Simulation summary

## Pt3Co2 in Cmmm
DFT-PBEsol results
conventional cell volume (Z = 2): 134.4 Å³

## Rb6Cu3MnTa2Se4S8 in Fddd
DFT-r2SCAN results
conventional cell volume: 5551 Å³
number of atoms in the cell: 192

## NaLaGeO4 in P4/nmm
PET-OMat-S (machine-learned potential) results
conventional cell volume (Z = 2): 183.0 Å³

## Cu2CdSiTe3S in Cm
r2SCANh results
conventional cell volume: 408.0 Å³
number of atoms in the cell: 16

## K2AgCl4 in P4/mmm
r2SCAN+rVV10 results
conventional cell volume (Z = 1): 203.1 Å³
volume per atom: 29.02 Å³

## δ-Ni2Si
MS2 results
conventional cell volume: 127.2 Å³
number of formula units Z: 4

## AlNbO3 in C2/m
DFT-r2SCAN results
conventional cell volume (20 atoms): 221.6 Å³
volume per atom: 11.08 Å³

## MnGe2 in Fmmm
PET-OMat-S (machine-learned potential) results
conventional cell volume (Z = 4): 166.8 Å³

## Cr4Mo3 in C2/m
MS2 results
conventional cell volume (14 atoms): 184.5 Å³

## CaHOF in Pmn21
r2SCAN+rVV10 results
conventional cell volume: 95.79 Å³
number of formula units Z: 2

## In3PAs2 in I-4m2
DFT-r2SCAN results
conventional cell volume (Z = 2): 330.6 Å³
volume per atom: 27.55 Å³

## tenorite (CuO)
r2SCAN+U+rVV10 results
conventional cell volume (8 atoms): 82.32 Å³
volume per atom: 10.29 Å³

## WMo2N3 in P-6m2
DFT-r2SCAN results
conventional cell volume (Z = 2): 120.5 Å³

## Ba3Mg4Ag4 in Immm
DFT-r2SCAN results
conventional cell volume (22 atoms): 631.6 Å³

## ordered In0.8Al0.2As in R3m
PET-MAD-S 1.6 (machine-learned potential) results
conventional cell volume (hexagonal axes): 817.7 Å³
number of atoms in the cell: 30
volume per atom: 27.26 Å³

## AgPb2PuO6 in R3
DFT-r2SCAN results
conventional cell volume (hexagonal axes): 461.4 Å³
number of atoms in the cell: 30